First-principles data

Q: What does HISS give for Ru2AgCu3 (Amm2) ([001] axis strained uniaxially by +1.5%)?
A: The atomic volume is 13.6 Å3/atom.

Q: What does r²SCAN+rVV10 with HSE06 band edges give for face-centered cubic Pd (100) on cubic BaZrO3 (100) (remark: this method failed a lab check: a barrier's change between two metals on one substrate)?
A: The barrier height ΦBn is 2.21 eV and the barrier height ΦBp is 2.47 eV.

Q: What does r²SCAN+U give for Rb2NaVOF5 (I4mm)?
A: The average on-site IFC (Rb) is 46 N/m, the average on-site IFC (Na) is 60 N/m, the average on-site IFC (V) is 535 N/m, the average on-site IFC (O) is 262 N/m and the average on-site IFC (F) is 99 N/m.

Q: What does r²SCAN with HSE06 band edges give for Nb on Hf's site in Ba3HfF10 (Cmcm)?
A: The number of unpaired spins in charge state +1 is 0.00, the number of unpaired spins in charge state 0 is 1 and the number of unpaired spins in charge state -1 is 2.

Task: estimate the r²SCAN with hybrid band edges result for amorphous Al0.9P0.1O1.6 on GaN (remark: a learned potential made the glass; this method failed a lab check: barrier for electrons).
Answer: CBO (insulator relative to the semiconductor) 2.931 eV

Task: estimate the r²SCAN+rVV10 result for AlCr4Te8 (F-43m).
Answer: shear modulus G 15.1 GPa, E 40.6 GPa, Poisson ratio (ν) 0.34, ρ 5.88 g/cm^3, bulk modulus 43.7 GPa and elastic anisotropy index Aᵁ 0.01

Q: What does r2SCAN give for YMn2Co2 (I4/mmm) (biaxial ε∥ = -1%, (110) plane) (remark: doubtful)?
A: The density of electronic states g(E) within roughly 0.4 eV on either side of the Fermi level is 0.570 states/eV per atom, the largest local spin magnetic moment μ_spin is 3.403 μB, the E_strained − E_unstrained is 2.163 meV per atom and the mean in-plane stress (negative in compression) is -2.208 GPa.

Q: What does r2SCAN give for CeBe13 (Fm-3c)?
A: The lightness in the CIE L*a*b* color space is 74, the redness (a*) is 1, the CIE 1976 b* coordinate is -3 and the C* value in CIELAB color space is 3.

Q: What does r²SCAN+rVV10 give for VSnAs2 (Pmmn)?
A: The ρ is 6.64 g/cm^3, the ΔE vs. competing phases is 57 meV per atom, the cohesive energy Ec is 3.96 eV per atom and the density of states at the Fermi level is 0.36 per eV per atom.

Q: What does PBEsol give for Mo3CAs (Cmcm)?
A: The bulk modulus K is 239 GPa.

Task: estimate the r²SCAN+U result for double perovskite Ba2MnMoO6 (Fm-3m).
Answer: EFG asymmetry (Mo) 0.00, absolute value of the nuclear quadrupole coupling constant of molybdenum 0.016 MHz, frequency of the uppermost Mo NQR line 0.005 MHz, zz component of the O electric-field-gradient tensor in its principal axis system 1.96 ×10²¹ V/m², EFG asymmetry (O) 0.00 and absolute value of the nuclear quadrupole coupling constant of oxygen 1.21 MHz

Task: estimate the r2SCAN result for AgGa5Se8 (C2).
Answer: B/G 1.82, longitudinal sound velocity vL 3.69 km s⁻¹, shear wave velocity 2.08 km s⁻¹, average speed of sound 2.31 km s⁻¹, Debye temperature TD 235 K and κL,min 0.51 W/mK